First-principles data

Calculations on KC3O5N4H [P-1] with r²SCAN yield a formation enthalpy of -0.28 eV atom⁻¹. Calculations on orthorhombic As4 Ni4 Zr3 [Immm] with r²SCAN yield a formation enthalpy of -0.83 eV atom⁻¹. With r²SCAN, we obtain for a random alloy of W0.25V0.75 [Im-3m] a formation enthalpy of -0.04 eV atom⁻¹. With PET-OMAD-S (machine-learned potential), we obtain for Sr4MgTe5 [R-3m] a formation enthalpy of -1.54 eV atom⁻¹. With LDA, we obtain for monoclinic Ag1 Al2 Au1 [Pm] (superlattice period 1 + 1) (remark: doubtful: it includes the strain energy of another functional's geometry) a formation enthalpy of -0.28 eV atom⁻¹. With LDA, we obtain for Ta4NbCN4 [P3m1] (remark: doubtful: it includes the strain energy of another functional's geometry) a formation enthalpy of -1.32 eV atom⁻¹. Calculations on cubic B1 Be3 In1 P4 [P-43m] with r²SCAN yield a formation enthalpy of -0.01 eV atom⁻¹. Calculations on Hg3MgZn3Se7 [P1] with HSE yield a formation enthalpy of -0.70 eV atom⁻¹. With r²SCAN, we obtain for CsBiNb2O7 [Pmc21] a formation enthalpy of -2.50 eV atom⁻¹. With HSE06+D3, we obtain for C15 NbCo2 [Fd-3m] a formation enthalpy of -0.01 eV atom⁻¹. Experiment gives it a formation enthalpy of -13.7 kcal/mol (298 K). Calculations on monoclinic Cr1 P4 Ta1 [Cm] with r²SCAN yield a formation enthalpy of -0.48 eV atom⁻¹. With r²SCAN, we obtain for tetragonal Ca1 Co4 Ge4 Y1 [P4/mmm] a formation enthalpy of -0.47 eV atom⁻¹. Calculations on chalcopyrite CdSiAs2 [I-42d] with r²SCAN yield a formation enthalpy of -0.20 eV atom⁻¹. When CdSiAs2 (I-42d) is measured, the formation enthalpy is -74.5 kJ/mol, or -0.193 eV/atom. With r²SCAN, we obtain for BaV3Au [P4/nmm] a formation enthalpy of -0.05 eV atom⁻¹. With SevenNet-l3i5 (machine-learned potential), we obtain for tetragonal Ca6 Cd3 Ga2 Mg1 [I4mm] a formation enthalpy of -0.34 eV atom⁻¹. With GGA-PBEsol, we obtain for trigonal Cs1 Mo1 O6 S1 [P312] (remark: doubtful) a formation enthalpy of -1.57 eV atom⁻¹. Calculations on orthorhombic bismuth oxysulphide (Bi<sub>2</sub>O<sub>2</sub>S) [Pnnm] with r²SCAN+rVV10 yield a formation enthalpy of -1.11 eV atom⁻¹. With r²SCAN, we obtain for monoclinic K1 Li2 S6 Sb3 [C2/m] a formation enthalpy of -0.75 eV atom⁻¹. With mBEEF, we obtain for BaZn2AlGe [Imm2] a formation enthalpy of -0.36 eV atom⁻¹. Calculations on orthorhombic Co3 Pt1 [Cmmm] with r²SCAN yield a formation enthalpy of -0.02 eV atom⁻¹. With r²SCAN+rVV10, we obtain for C13H9ClN4OS [P-1] a formation enthalpy of 0.00 eV atom⁻¹. With r²SCAN+rVV10, we obtain for triclinic C<sub>11</sub>H<sub>14</sub>ClNO [P-1] a formation enthalpy of -0.19 eV atom⁻¹. Calculations on orthorhombic As4 Ba3 Na4 [Immm] with r²SCAN+rVV10 yield a formation enthalpy of -0.98 eV atom⁻¹. Calculations on trigonal Al2 Mo1 N4 W1 [P3m1] with LDA (remark: doubtful: it includes the strain energy of another functional's geometry) yield a formation enthalpy of -1.02 eV atom⁻¹.